Calculated properties

- Ir<sub>3</sub>ScB<sub>2</sub> (P6/mmm), (0001) facet, terminated by a half-occupied layer of ScB<sub>2</sub>, with 3 Ir beneath: DFT-r2SCAN mean of the two principal surface stresses (tension positive) 5.9 N/m
- ZrS<sub>3</sub> (zirconium trisulfide) (Cmcm), (130) facet, S-terminated, with S (out of ZrS), Zr (out of ZrS), S and S beneath: r²SCAN+rVV10 mean of the two principal surface stresses (tension positive) 0.3 N/m
- β-manganese monoboride, (100) facet, Mn-terminated, with B beneath: DFT-r2SCAN mean of the two principal surface stresses (tension positive) 0.5 N/m
- Bi<sub>2</sub>SnZn (I-42d), (101) facet, terminated by a half-occupied layer of Bi, with Zn beneath: r²SCAN+rVV10 mean of the two principal surface stresses (tension positive) 1.0 N/m
- Ta<sub>5</sub>S<sub>8</sub> (C2/m), (711) facet, terminated by 4 S, with 5 Ta beneath: r²SCAN+rVV10 mean of the two principal surface stresses (tension positive) 0.5 N/m
- ordered TiGe<sub>1.5</sub>Si<sub>0.5</sub> (Pmma), (100) facet, Ti<sub>2</sub>Ge<sub>3</sub>Si-terminated, with Ti<sub>2</sub>Ge<sub>3</sub>Si beneath: DFT-r2SCAN mean of the two principal surface stresses (tension positive) 2.6 N/m
- ordered Zr<sub>0.125</sub>Ti<sub>0.875</sub>N (Fm-3m), (110) facet, terminated by a half-occupied layer of Ti<sub>4</sub>N<sub>4</sub>, with ZrTi<sub>3</sub>N<sub>4</sub> beneath: DFT-r2SCAN mean of the two principal surface stresses (tension positive) 0.0 N/m
- ZnIrRhTi (F-43m), (100) facet, terminated by a half-occupied layer of RhIr, with TiZn beneath: DFT-r2SCAN mean of the two principal surface stresses (tension positive) 2.5 N/m
- Ca<sub>2</sub>SrBa<sub>3</sub>Te<sub>6</sub> (C2/m), (100) facet, Te-terminated, with BaCaTe beneath: r²SCAN+rVV10 mean of the two principal surface stresses (tension positive) 0.7 N/m
- Cr<sub>2</sub>Cu<sub>5</sub>O<sub>10</sub> (P-1), (100) facet, Cu-terminated, with O beneath: DFT-r2SCAN mean of the two principal surface stresses (tension positive) 0.2 N/m
- LaMg5Ir2 (Immm), (011) surface, ending in half a plane of Mg over Ir: DFT-r2SCAN mean of the two principal surface stresses (tension positive) 1.8 N/m
- Nb<sub>2</sub>TaC<sub>3</sub> (C2/m), (10-1) facet, Nb2TaC3-terminated, with Nb2TaC3 beneath: DFT-r2SCAN mean of the two principal surface stresses (tension positive) 4.3 N/m
- Cr<sub>2</sub>NiCuO<sub>8</sub> (C2/m), (110) facet, O-terminated, with Cr and 3 O beneath: r²SCAN+U mean of the two principal surface stresses (tension positive) 1.0 N/m
- Cd2ZnSe2S (Cmc21), (110) surface, ending in ZnS over CdSe: r²SCAN+rVV10 mean of the two principal surface stresses (tension positive) 0.0 N/m
- Pd<sub>5</sub>Sc<sub>4</sub>Ca (P4/mmm), (101) facet, Sc-terminated, with Pd beneath: DFT-r2SCAN mean of the two principal surface stresses (tension positive) 0.7 N/m
- Cs2IrCl6 (Fm-3m), (331) surface, ending in 2 Cl over CsCl: r²SCAN+rVV10 mean of the two principal surface stresses (tension positive) 0.1 N/m
- Mg<sub>6</sub>Sc<sub>2</sub>Y (P6/mmm), (11-20) facet, terminated by 3 Mg, with YSc<sub>2</sub> beneath: DFT-r2SCAN mean of the two principal surface stresses (tension positive) 1.1 N/m
- BiAgF<sub>4</sub> (I4<sub>1</sub>/amd), (112) facet, F-terminated, with F and AgBi beneath: DFT-r2SCAN mean of the two principal surface stresses (tension positive) 0.9 N/m
- AlMnRu<sub>2</sub> (Fm-3m), (110) facet, AlMnRu2-terminated, with AlMnRu2 beneath: DFT-r2SCAN mean of the two principal surface stresses (tension positive) 1.9 N/m
- LuNi2O4 (Fd-3m), (100) surface, ending in half a plane of Lu over 2 O: DFT-r2SCAN mean of the two principal surface stresses (tension positive) 1.2 N/m
- Bi (C2/m), (001) surface, ending in Bi over Bi: r²SCAN+rVV10 mean of the two principal surface stresses (tension positive) 0.1 N/m
- Ga<sub>3</sub>IrY<sub>3</sub> (C2/m), (010) facet, Ga3IrY3-terminated, with Ga3IrY3 beneath: DFT-r2SCAN mean of the two principal surface stresses (tension positive) 0.2 N/m
- Ag<sub>2</sub>Mg<sub>5</sub>Ba (Immm), (103) facet, Ag-terminated, with BaMg<sub>5</sub> beneath: DFT-r2SCAN mean of the two principal surface stresses (tension positive) 0.2 N/m
- Heusler AlMnAu<sub>2</sub>, (110) facet, AlMnAu2-terminated, with AlMnAu2 beneath: DFT-r2SCAN mean of the two principal surface stresses (tension positive) 2.8 N/m
- hcp nickel, (0001) facet, Ni-terminated, with Ni beneath: DFT-r2SCAN mean of the two principal surface stresses (tension positive) 1.9 N/m
- Chevrel-type Mo<sub>6</sub>CdS<sub>8</sub>, (10-11) facet, terminated by a half-occupied layer of Cd, with S beneath: DFT-r2SCAN mean of the two principal surface stresses (tension positive) -1.1 N/m
- Au<sub>2</sub>PdY (Pmmn), (010) facet, terminated by a half-occupied layer of Au, with YPd beneath: DFT-r2SCAN mean of the two principal surface stresses (tension positive) 2.5 N/m
- MgCaOS (Pca2<sub>1</sub>), (100) facet, Mg-terminated, with O beneath: DFT-r2SCAN mean of the two principal surface stresses (tension positive) 0.2 N/m
- YCoSn (Pnma), (001) surface, ending in Y over Sn: DFT-r2SCAN mean of the two principal surface stresses (tension positive) 0.4 N/m
- InP<sub>3</sub> (indium triphosphide) (R-3m), (10-11) facet, In-terminated, with P beneath: DFT-r2SCAN mean of the two principal surface stresses (tension positive) -0.7 N/m
- AuMn (P4/mmm), (110) facet, AuMn-terminated, with AuMn beneath: DFT-r2SCAN mean of the two principal surface stresses (tension positive) 1.8 N/m
- Ni3S2 (R32), (10-11) surface, ending in NiS over Ni: DFT-r2SCAN mean of the two principal surface stresses (tension positive) 1.1 N/m